| formula | space group | case | method | result |
|---|---|---|---|---|
| Zr$_2$O | - | thin (010)-oriented layer, about 8 Å thick, with titanium in place of the outermost zirconium | GGA-PBEsol | near-Fermi-level density of states (DOS, window half-width ≈ 0.2 eV) 0.734 states/eV per atom; spin polarization around the Fermi energy 29.25 %; maximum spin magnetic moment on a single atom 0.785 μB |
| LaRhGe | P4/nmm | - | BLYP | near-Fermi-level density of states (DOS, window half-width ≈ 0.2 eV) 1.024 states/eV per atom |